First-principles data

Task: estimate the DFT-PBEsol result for ZrPdSn (F-43m).
Answer: unit cell volume 250.9 Å³, number of formula units Z 4 and volume per atom 20.91 Å³

Task: estimate the hybrid DFT (HSE06) result for tetragonal TiPd4 (I4/m, #87).
Answer: unit cell volume 148.8 Å³ and number of formula units Z 2